DFT results

Task: estimate the r2SCAN with independent particles and HSE06's gap, at 589 nm result for NaSbSCl2 (space group No. 63) (gap: HSE06, wavelength: 589, thickness: 500).
Answer: n at 589 nm (for ħω < direct Eg) 2.00 and birefringence Δn at 589 nm for a photon energy below the direct gap 0.257

Q: What does r2SCAN+D4 with independent particles and HSE06's gap, at 589 nm give for C8H6O4S2 (space group No. 2) (gap: HSE06, wavelength: 589, thickness: 500)?
A: The n at 589 nm (for ħω < direct Eg) is 2.04 and the birefringence Δn at 589 nm for a photon energy below the direct gap is 0.709.

Task: estimate the r2SCAN with independent particles and HSE06's gap, at 589 nm result for KSbB2O6 (space group No. 148) (gap: HSE06, wavelength: 589, thickness: 500).
Answer: n at 589 nm (for ħω < direct Eg) 1.67 and birefringence Δn at 589 nm for a photon energy below the direct gap 0.089

Task: estimate the r2SCAN+rVV10 with independent particles and HSE06's gap, at 589 nm result for Ti2CaSrO6 (space group No. 26) (gap: HSE06, wavelength: 589, thickness: 500).
Answer: n at 589 nm (for ħω < direct Eg) 2.29 and birefringence Δn at 589 nm for a photon energy below the direct gap 0.023

Q: What does r2SCAN with independent particles and HSE06's gap, at 589 nm give for Ga2B3P5O20 (space group No. 5) (gap: HSE06, wavelength: 589, thickness: 500)?
A: The n at 589 nm (for ħω < direct Eg) is 1.57 and the birefringence Δn at 589 nm for a photon energy below the direct gap is 0.011.

Q: What does r2SCAN+rVV10 with independent particles and HSE06's gap, at 589 nm give for TlLiK2Cl6 (space group No. 225) (gap: HSE06, wavelength: 589, thickness: 500)?
A: The n at 589 nm (for ħω < direct Eg) is 1.83 and the birefringence Δn at 589 nm for a photon energy below the direct gap is 0.000.

Task: estimate the r2SCAN+rVV10 with independent particles and HSE06's gap, at 589 nm result for SbS2 (space group No. 12) (gap: HSE06, wavelength: 589, thickness: 500).
Answer: n at 589 nm (for ħω < direct Eg) 3.35 and birefringence Δn at 589 nm for a photon energy below the direct gap 0.951

Q: What does r2SCAN with independent particles and r2SCAN's gap, at 589 nm give for HfHgF6 (space group No. 148) (gap: own, wavelength: 589, thickness: 500)?
A: The n at 589 nm (for ħω < direct Eg) is 1.60 and the birefringence Δn at 589 nm for a photon energy below the direct gap is 0.024.